Simulation summary

α-quartz GeO2, yttrium dopant on a germanium site adjacent to a silicon dopant on a germanium site | HSE06 hybrid DFT (remark: Si_Ge–Y_Ge can rearrange into a lower defect; the host may rearrange around Si_Ge–Y_Ge(+2); shallow levels aren't counted) | most positive stable net charge: 2 e
θ-Al2O3 (C2/m), gallium dopant on an aluminum site adjacent to a fluorine dopant on an oxygen site | HSE06 hybrid DFT (remark: shallow levels aren't counted) | most positive stable net charge: 1 e | most negative thermodynamically stable charge state: -1 e